First-principles data

## In5GaSe3S3 (Cm), sheet, 2 layers
r2SCAN+D3(BJ) results
cleaving energy: 0.3 J m⁻²